DFT results

crystal; space group; functional; cell volume [Å³]; number of formula units Z
orthorhombic chromium monouranate; Pbcn; r²SCAN+U; 293.3; 4
AlPSe3; C2/m; HSE06+D3(BJ); 480.6; 4